{"compound": "tungsten", "space_group": "Im-3m, #229", "method": "AM05", "unit cell volume [Å³]": 30.84, "number of atoms in the cell": 2}
{"compound": "AlBN2", "space_group": "Pmn21", "method": "revTPSS", "unit cell volume (8 atoms) [Å³]": 64.57}
{"compound": "hafnon (hafnium orthosilicate)", "method": "r2SCAN meta-GGA", "unit cell volume (Z = 4) [Å³]": 258.7}
{"compound": "CaMg2Sb2O8", "space_group": "P-3, #147", "method": "r2SCAN+rVV10", "cell volume V [Å³]": 207.1, "number of formula units Z": 1, "volume per atom [Å³]": 15.93}
{"compound": "BaSrSe2O8", "space_group": "P-3m1, #164", "method": "r2SCAN meta-GGA", "unit cell volume (12 atoms) [Å³]": 224.3}
{"compound": "Na3Fe3PdO8", "space_group": "R-3m", "method": "DFT (PBEsol)", "remark": "not the ground state; doubtful: the cells may be in different spin or electronic states, so their differences needn't come from the stated change", "volume of the conventional unit cell (hexagonal axes, 45 atoms) [Å³]": 507.3, "volume per atom [Å³]": 11.27}
{"compound": "Ca3Be2As2S2", "space_group": "R-3m, #166", "method": "r2SCAN+rVV10", "unit cell volume (hexagonal axes, 27 atoms) [Å³]": 535.1, "volume per atom [Å³]": 19.82}
{"compound": "orthorhombic osmium diboride", "method": "vdW-DF3-opt2", "unit-cell volume (6 atoms) [Å³]": 55.02}
{"compound": "WMoS2Se2", "space_group": "Pm, #6", "method": "r2SCAN+rVV10", "volume of the conventional unit cell [Å³]": 116.2, "number of atoms in the cell": 6}
{"compound": "ZrTaC2", "space_group": "R-3m, #166", "method": "DFT (PBEsol)", "unit-cell volume (hexagonal axes) [Å³]": 141.2, "number of atoms in the cell": 12}
{"compound": "Ta6GeSi", "space_group": "Pm-3, #200", "method": "r2SCAN meta-GGA", "unit-cell volume [Å³]": 134.8, "number of atoms in the cell": 8}
{"compound": "Ti2NbSn", "space_group": "Cmcm", "method": "DFT (PBEsol)", "conventional cell volume [Å³]": 279.7, "number of atoms in the cell": 16}